Simulation summary

r²SCAN+D4 run on SbOF in P212121, orthorhombic, (100)-oriented surface finished: surface formation energy = 0.25 J m-2
DFT-r2SCAN run on VCoSi in Pnma, orthorhombic, (101)-oriented surface finished: surface formation energy = 2.67 J m-2
r²SCAN+rVV10 run on SrLa2Se4 in I-42d, tetragonal, (100)-oriented surface, same orientation, cut at a different position (remark: may be polar) finished: surface formation energy = 1.02 J m-2
r²SCAN+rVV10 run on HgZnSn2Sb4 in I-4, (121) surface finished: surface formation energy = 0.55 J m-2
r²SCAN+rVV10 run on 6H-BN in P63mc, (21-30) surface finished: surface formation energy = 3.16 J m-2
DFT-r2SCAN run on CsNbS5 in P21/c, monoclinic, (101)-oriented surface finished: surface formation energy = 0.16 J m-2
DFT-r2SCAN run on BaPdSn in P21/c, monoclinic, (010)-oriented surface, terminated by BaSn over Pd finished: surface formation energy = 0.88 J m-2
r²SCAN+rVV10 run on SrLa5W2O12Cl5 in P-1, (1-20) surface finished: surface formation energy = 0.70 J m-2